Calculations on ferroelectric LiTaO3 (R3c) (+1.5% biaxial strain in the (0001) plane) with DFT (r2SCAN) yield a strain normal to the (0001) plane of -0.917 %.